At the PBEsol+DMFT level, Ba₃Ni₂O₆ (space group I4/mmm, no. 139) shows a Sommerfeld coefficient of 63.27 mJ/(mol K²).
At the PBEsol+DMFT level, CoAl₂ (space group Fm3̄m, no. 225) shows a Sommerfeld coefficient of 5.565 mJ/(mol K²).
According to PBEsol+DMFT, Ti₄GaCuZn₆ (space group P2/c, no. 13) (2/2 superlattice) has a Sommerfeld coefficient of 67.20 mJ/(mol K²).
According to PBEsol+DMFT, Ba₂Mo₂CO₅ (space group P4/mmm, no. 123) has a Sommerfeld coefficient of 11.88 mJ/(mol K²).